Computed values

compound & space group & functional & remark & result & experimental value \\
\hline
CuBSeS & I2$_{1}$2$_{1}$2$_{1}$, #24 & HSE06 hybrid DFT & - & calculated direct gap E$_{g}$^dir 2.58 eV & - \\
O3-LiVO$_{2}$ & - & r2SCAN+U & - & calculated direct gap E$_{g}$^dir 1.46 eV & - \\
GeTe & Pnma, #62 & HSE06 hybrid DFT & - & calculated direct gap E$_{g}$^dir 0.82 eV & - \\
NaTaO$_{3}$ & R3m, #160 & HSE06 hybrid DFT & - & calculated direct gap E$_{g}$^dir 4.76 eV & NaTaO3 (orthorhombic perovskite, Pnma): band gap 4.0 eV \\
NaBiP$_{2}$S$_{6}$ & P2$_{1}$, #4 & HSE06 hybrid DFT & - & calculated direct gap E$_{g}$^dir 3.09 eV; calculated band gap including spin-orbit coupling 2.18 eV & - \\
CsYW$_{2}$O$_{8}$ & Pccm, #49 & HSE06 hybrid DFT & - & calculated direct gap E$_{g}$^dir 5.97 eV; calculated density 5.97 g/cm^3; formation energy with respect to competing phases 21 meV per atom & - \\
LiBF$_{3}$(BF$_{4}$) & P3, #143 & HSE06 hybrid DFT & - & calculated direct gap E$_{g}$^dir 9.84 eV & - \\
LiCrMoO$_{4}$ & C222$_{1}$, #20 & r2SCAN+U & - & calculated direct gap E$_{g}$^dir 1.73 eV & - \\
LiErS$_{2}$ & R-3m, #166 & HSE06 hybrid DFT & 4f levels left out & calculated direct gap E$_{g}$^dir 4.08 eV & - \\
rock-salt MgSe & Fm-3m & HSE06 hybrid DFT & - & calculated direct gap E$_{g}$^dir 3.59 eV & MgSe (zinc blende, F-43m): band gap 4.05 eV (300 K) \\
Pd$_{2}$PtS$_{6}$ & P2$_{1}$/c, #14 & HSE06 hybrid DFT & - & calculated direct gap E$_{g}$^dir 1.86 eV & - \\
K2O3(ClO4) & Pmn21 & r2SCAN meta-GGA & - & calculated direct gap E$_{g}$^dir 2.60 eV & - \\
Rb$_{4}$Pb$_{3}$Sn & P-43n, #218 & HSE06 hybrid DFT & - & calculated direct gap E$_{g}$^dir 1.01 eV & - \\
KAs$_{2}$Te & P2$_{1}$/m, #11 & r2SCANh & - & calculated direct gap E$_{g}$^dir 1.73 eV; calculated band gap including spin-orbit coupling 1.56 eV; calculated density 4.00 g/cm^3 & - \\
NaGaBr4 & I41/a & r2SCAN+rVV10 & - & calculated direct gap E$_{g}$^dir 3.25 eV & - \\
Zn$_{3}$(PO$_{4}$)$_{2}$ & P-1, #2 & HSE06 hybrid DFT & - & calculated direct gap E$_{g}$^dir 5.53 eV & - \\